Simulation summary

crystal; symmetry; method; result
RaNb2O3(PO4)2; R-3c; DFT-HSE06; "cell volume (hexagonal axes, 96 atoms) 1392 Å³; volume per atom 14.50 Å³"
barium neodymium chromium oxide BaNdCr2O6; Fm-3m; DFT-PBE; "cell volume 472.0 Å³; number of formula units Z 4"
ordered Mg0.5Zn1.5La; P4/mmm; r²SCAN+D3(BJ); cell volume (6 atoms) 135.4 Å³
Fe4GaAl3; Pmmm; DFT-r2SCAN; "cell volume 102.2 Å³; number of formula units Z 1"